Simulation summary

Within PBE0, F on the O site paired with C on the Si site in low quartz (silicon dioxide) is found to have a (0/+1) CTL above the VBM of 5.48 eV and a (-1/0) CTL above the VBM of 6.85 eV.
Within r2SCAN meta-GGA, PrPtGa (space group Pnma) is found to have a plasma frequency ωp of 3.43 eV, a Fermi velocity vF (rms) of 4.15 ×10⁵ m/s, a ρ0λ product of 18.8 ×10⁻¹⁶ Ω m², a smallest principal plasma frequency of 2.82 eV, a ħω_p (max) of 3.85 eV and a resistivity–mean free path product along the best axis of 15.2 ×10⁻¹⁶ Ω m².